Computed values

cubic Au4SnSb3(111) slab (Pm-3m, no. 221), outermost layer Au (out of 4 Au), subsurface SnSb2 (out of SnSb3) and 4 Au by r2SCAN meta-GGA => electron work function 4.40 eV
tetragonal Mn3Ge5(001) slab (P-4n2, no. 118), outermost layer Mn, subsurface 2 Ge by r2SCAN meta-GGA => electron work function 4.23 eV
hexagonal Zr5CoSb3(10-11) slab (P63/mcm, no. 193), outermost layer Zr2Co, subsurface Sb by r2SCAN meta-GGA => electron work function 3.62 eV
orthorhombic Tb3Ni4P4(001) slab (Immm, no. 71), spin-restricted by r2SCAN meta-GGA => electron work function 2.53 eV
Mn3Fe3Ga2 (Pmmm), (112) surface, ending in Mn3Fe3Ga2 over Mn3Fe3Ga2 by r2SCAN meta-GGA => electron work function 4.55 eV
orthorhombic CoPd(001) slab (Cmcm, no. 63), outermost layer CoPd, subsurface CoPd by r2SCAN meta-GGA => electron work function 4.67 eV
tetragonal Sc2AgSi2(211) slab (P4/mbm, no. 127) by r²SCAN+rVV10 => electron work function 4.02 eV
tetragonal Zr5Cu4(114) slab (I4/mmm, no. 139) by r2SCAN meta-GGA => electron work function 3.52 eV
EuAu2Si2 (I4/mmm), (103) surface, ending in Au over Si by r2SCAN meta-GGA => electron work function 4.21 eV
orthorhombic Ta5V(151) slab (Cmmm, no. 65) by r2SCAN meta-GGA => electron work function 4.27 eV
tetragonal Sc4SbTe3(100) slab (I4/mmm, no. 139) by r2SCAN meta-GGA => electron work function 3.22 eV
CdSn3Te4 (P4/mmm), (110) surface, 15.5 Å film by DFT (PBEsol) => electron work function 4.31 eV
tetragonal Mo3Ge2Si4(101) slab (I4/mmm, no. 139), 9.6 Å slab by DFT (PBEsol) => electron work function 4.75 eV
rhombohedral Ca3TaO6(10-11) slab (R-3, no. 148), outermost layer CaO2, subsurface Ta by r2SCAN meta-GGA => electron work function 4.99 eV
Hf2CuN (P63/mmc), (10-10) surface by r2SCAN meta-GGA => electron work function 3.78 eV
epsilon-Ti2N (P42/mnm), (111) surface by DFT (PBEsol) => electron work function 4.17 eV
tetragonal Y2BC2(105) slab (I4/mmm, no. 139) by r2SCAN meta-GGA => electron work function 2.84 eV
trigonal V6Sn2C(21-30) slab (P-3m1, no. 164) by DFT (PBEsol) => electron work function 4.21 eV
orthorhombic Ti(010) slab (Fmmm, no. 69), outermost layer Ti, subsurface Ti by r2SCAN meta-GGA => electron work function 4.01 eV; vs lab value: Ti (hcp, P63/mmc): work function = 4.33 eV
orthorhombic Sc4ZrN5(011) slab (Immm, no. 71), outermost layer half a plane of N, subsurface Sc, N, Sc, N and Zr by r2SCAN meta-GGA => electron work function 2.86 eV
orthorhombic TiFeSb(101) slab (Pnma, no. 62) by r2SCAN meta-GGA => electron work function 3.97 eV
orthorhombic SrZnGa2(001) slab (Cmcm, no. 63), 10.1 Å slab by BEEF-vdW => electron work function 4.07 eV
orthorhombic Cu3SnF8(001) slab (C222, no. 21), outermost layer half a plane of CuF2, subsurface Cu by r2SCAN meta-GGA => electron work function 5.18 eV
tetragonal SrMg2Au4(211) slab (I4/mmm, no. 139) by r2SCAN meta-GGA => electron work function 3.56 eV